DFT results

## Rb₂OsO₂F₄ (space group C2/m), point defect V_{Os}×, 36-atom cell, from the pure elements
r2SCAN meta-GGA results
defect formation energy: 7.9 eV

## Pt₂S₂SeTe (space group P2/m), point defect V_{Te}×, 24-atom cell, from the pure elements
r²SCAN-L results
remark: doubtful: it includes the strain energy of another functional's geometry
defect formation energy: 0.9 eV